DFT results

Cu2NiGaS4 (I-42m) / hybrid DFT (HSE06) / computed least direct gap: 0.36 eV
a-Al0.7Hf0.3O0.967N0.455 / r2SCAN+rVV10 (remark: a learned potential made the glass; this method failed its lab check; its conductivities tend to be low) / Allen-Feldman thermal conductivity at 300 K: 0.974 W/(m K) / thermal diffusivity at 300 K: 0.397 mm²/s
ordered PbSe0.2S0.8 (I4/mmm) / r2SCAN+rVV10 / computed band gap: 0.53 eV
I-42d AgGaS2(101) on I-42d ZnSnP2(100) / r2SCAN+rVV10 / work of separation: 0.69 J/m² / shortest distance across: 2.12 Å / interface dipole: 0.29 eV
InNb3O9 (C2/c) / r2SCAN+rVV10 / net magnetic moment: 0.00 μB/atom
Sr3Ir4In4 (I-43m), (100) surface plane, top layer 2 In, then 2 Ir / DFT (r2SCAN) / outer atoms move out from slab middle (In): 0.07 Å
Ta2VMn3 (P63/mmc) / DFT (r2SCAN) / net magnetic moment: 0.00 μB/atom
ScAsS (P3m1), spin-orbit: if heavy / anisotropic Eliashberg theory in r2SCAN / superconducting temperature by anisotropic Eliashberg theory in r2SCAN, with any correction for spin-orbit coupling: 0.0 K
NiCO3·5H2O (P-1) / r2SCAN+rVV10 / formation energy: -1.14 eV/atom
DyBi2O4Cl (P4/mmm) / r2SCAN + SOC / undoped Seebeck coefficient with scattering by density of states (900 K): -947 μV/K
CuTi6N3S6 (P-31m), (0001) surface plane / DFT (r2SCAN) / work function: 4.98 eV
Sc5InAlN7 (R3m) / DFT-PBEsol (remark: doubtful) / mean electronic relative permittivity: 9.810 / mean lattice thermal conductivity at 300 K: 11.59 W/(m K) / lattice thermal conductivity across the c axis at 300 K: 13.09 W/(m K) / lattice thermal conductivity along the c axis at 300 K: 8.582 W/(m K) / mean lattice thermal conductivity at 300 K with a single isotope of each element: 11.60 W/(m K) / long-wavelength refractive index (mean over directions): 3.132
Pd7In3 (C2/m) / DFT (r2SCAN) (remark: metallic, and in good metals electrons carry most of the heat) / bulk over shear modulus: 3.11 / longitudinal sound speed: 4.43 km/s / transverse sound speed: 2.10 km/s / mean sound speed: 2.36 km/s / Debye temperature: 278 K / minimum lattice thermal conductivity: 0.75 W/(m K)
Cu2Al2Te3Se (C2), tellurium vacancy (V_Te), lattice site 2a (0 0.74 0), growth environment most favourable for its incorporation / r2SCAN+rVV10 with HSE06 band edges (remark: further charges may be stable) / formation energy with Fermi level at valence band top (charge +2): 2.13 eV / formation energy with Fermi level at valence band top (charge +1): 3.02 eV / formation energy with Fermi level at valence band top (charge 0): 2.82 eV / formation energy with Fermi level at valence band top (charge -1): 4.61 eV / formation energy with Fermi level at valence band top (charge -2): 5.15 eV
InGa2N3 (Cmc21) / DFT (r2SCAN) / net magnetic moment: 0.00 μB/atom
Ru5InSi4 (P4/mmm) / DFT (r2SCAN) / mean Bader charge (Ru): -0.78 e / mean Bader charge (In): 0.47 e / mean Bader charge (Si): 0.86 e